Simulation summary

[r²SCAN] tetragonal tungstia (P4/nmm), +2.25% shear strain between [001] and [100]: E(ε) − E(0) = 1.406 meV/atom, shear stress component = 1.398 GPa
[OFR2] orthorhombic CdO₃Sr₂ (Imm2), +1.6% biaxial strain in the (001) plane: E(ε) − E(0) = 4.457 meV/atom, direction-averaged in-plane stress σ_ip (positive for tension) = 2.921 GPa
[LDA] SnSiGe2 (Pmm2), -2.4% uniaxial strain along [100]: E(ε) − E(0) = 4.643 meV/atom, σ_uniaxial (tensile > 0) = -2.677 GPa
[PET-OMat-S (machine-learned potential)] CGaMo₂ MAX phase, +2% uniaxial strain along [1-100]: E(ε) − E(0) = 3.111 meV/atom, σ_uniaxial (tensile > 0) = 3.751 GPa
[Stillinger-Weber (force field)] Cd2HgZnSe4 (Cm), +1.6% biaxial strain in the (001) plane, other dimensions held: E(ε) − E(0) = 5.476 meV/atom, direction-averaged in-plane stress σ_ip (positive for tension) = 2.016 GPa
[CHGNet 0.3.0 (machine-learned potential)] C11b niobium disilicide, +6.75% shear strain between [100] and [001]: E(ε) − E(0) = -3.532 meV/atom, shear stress component = 0.844 GPa
[r²SCAN] monoclinic BaPt₄Sr₃Te₄ (C2/m), +0.5% uniaxial strain along [010]: E(ε) − E(0) = 0.144 meV/atom, σ_uniaxial (tensile > 0) = 0.374 GPa
[r2SCAN+rVV10] hexagonal InS₂Sc (P6₃/mmc), -3% biaxial strain in the (0001) plane: E(ε) − E(0) = 15.59 meV/atom, direction-averaged in-plane stress σ_ip (positive for tension) = -3.805 GPa
[r2SCAN+D3(BJ)] rhombohedral Hf₃S₈Zr (R-3m), +3.6% uniaxial strain along [1-100], other dimensions held (remark: doubtful: two programs disagree under rev-vdW-DF2): E(ε) − E(0) = 12.71 meV/atom
[PBEsol] rhombohedral Al₂InN₅Sc₂ (R-3m), -2.4% biaxial strain in the (0001) plane: E(ε) − E(0) = 20.88 meV/atom, direction-averaged in-plane stress σ_ip (positive for tension) = -13.83 GPa
[PBEsol] orthorhombic Ge₄PbSi₁₀Sn (Amm2), -0.75% biaxial strain in the (010) plane: E(ε) − E(0) = 1.421 meV/atom, direction-averaged in-plane stress σ_ip (positive for tension) = -1.302 GPa
[r²SCAN] delafossite CuO₂Y (R-3m), -1.2% biaxial strain in the (10-10) plane: E(ε) − E(0) = 3.948 meV/atom, direction-averaged in-plane stress σ_ip (positive for tension) = -3.282 GPa